With PET-OMAD-S (machine-learned potential), we obtain for a (11-20)-oriented surface of trigonal RbScHgBr6 [P312] (10.6 Å thick film) a specific surface energy of 0.11 J m⁻². With r2SCAN+rVV10, we obtain for Cu2Al2Te3S [C2] (at 600 K) a median mean free path of heat-carrying phonons of 80 nm, a median heat-carrier speed of 2.3 km/s and a τ_median of heat-conducting phonons of 33 ps.